Calculated properties

ZnV2O6 in Pbcn, interstitial V by r2SCAN with HSE06 band edges (remark: further charges may be stable) -> ZPL position for hole capture by a center of charge +4 2.02 eV, Franck-Condon shift d$_{FC}$ for capture of a hole by a center of charge +4 0.62 eV, mean energy of the phonons coupled to hole capture by a centre of charge +4 78 meV, lower-bound Huang-Rhys factor for capture of a hole by the defect with charge +4 7.9, classical hole capture barrier (q = +4) 0.80 eV, PL peak position for radiative hole capture by the +4 charge state 1.40 eV
S$_3$SeSi$_2$ in Cm, F$_{S}$, at (0.12, 0, 0.91), Wyckoff 2a by r2SCAN+rVV10 with HSE06 band edges -> zero-phonon transition energy for electron capture by the q = +1 defect 2.16 eV, classical barrier for electron capture by multiphonon emission at a center of charge +1 0.04 eV
melilite-type O$_7$Si$_2$Sr$_2$Zn, V$_{O}$, Wyck. 4e, frac. coords [0.36, 0.86, 0.74] by r2SCAN with HSE06 band edges (remark: further charges may be stable) -> zero-phonon transition energy for electron capture by the q = +1 defect 3.04 eV, Franck–Condon shift for electron capture at charge +1 1.40 eV, mean phonon energy ħω for electron capture at q = +1 66 meV, lower bound on the electron–phonon coupling strength (Huang–Rhys S) for electron capture at defect charge +1 21.1, classical barrier for electron capture by multiphonon emission at a center of charge +1 0.49 eV, photoluminescence peak energy for radiative recombination of a conduction-band electron with the defect in charge state +1 1.65 eV
monoclinic As$_2$Se$_3$, V$_{Se}$, Wyck. 4e, frac. coords [0.13, 0.62, 0.6] by r2SCAN+rVV10 with HSE06 band edges (remark: further charges may be stable) -> zero-phonon transition energy for electron capture by the q = +2 defect 1.47 eV, Franck–Condon shift for electron capture at charge +2 0.55 eV, mean phonon energy ħω for electron capture at q = +2 9 meV, lower bound on the electron–phonon coupling strength (Huang–Rhys S) for electron capture at defect charge +2 62.0, classical barrier for electron capture by multiphonon emission at a center of charge +2 0.38 eV, photoluminescence peak energy for radiative recombination of a conduction-band electron with the defect in charge state +2 0.92 eV